DFT results

Within DFT-r2SCAN, Y3AlO (space group Cmcm) is found to have an E_form of -1.5 eV per atom.

RbBrCl6 (space group C2/m) was studied in r2SCAN+rVV10, where its E_form equals -0.7 eV per atom.

Within DFT-r2SCAN, CuP15 (space group P2_1/c) is found to have an E_form of 0.0 eV per atom.

Within DFT-HSE06, Al7NP3As3 (space group R3m) (remark: doubtful: it includes the strain energy of another functional's geometry) is found to have an E_form of -0.6 eV per atom.

Within DFT-PBEsol, ScWV4 (space group F-43m) is found to have an E_form of 0.1 eV per atom.

Li6MgTe4 (space group Cmcm) was studied in r2SCAN+rVV10, where its E_form equals -1.1 eV per atom.

La2YbNiPt2Pb3 (space group Amm2) was studied in DFT-r2SCAN, where its E_form equals -0.8 eV per atom.

Ta3NbNi2 (space group Fmm2) was studied in DFT-r2SCAN, where its E_form equals -0.2 eV per atom.

AlNbO4 (space group C2/m) was studied in DFT-r2SCAN, where its E_form equals -3.1 eV per atom.

Tm2O2S (space group P-3m1) was studied in r2SCAN+rVV10, where its E_form equals -3.6 eV per atom.

Within DFT-r2SCAN, Mn6RuPt (space group P4/mmm) is found to have an E_form of -0.3 eV per atom.

WRuOs (space group Cmcm) (no spin) was studied in DFT-r2SCAN, where its E_form equals 0.0 eV per atom.

CaC2-type BaO2 was studied in r2SCANh, where its E_form equals -2.1 eV per atom. Experimentally, BaO2 (I4/mmm) has a formation enthalpy of -629.7 kJ/mol (298 K).

Pt3Hg2Se2 (space group R-3m) was studied in DFT-r2SCAN, where its E_form equals -0.2 eV per atom.

In3AlN4 (space group Cm) was studied in DFT-r2SCAN, where its E_form equals -0.4 eV per atom.

BaCu2SnS4 (space group Ama2) was studied in r2SCAN+rVV10, where its E_form equals -1.0 eV per atom.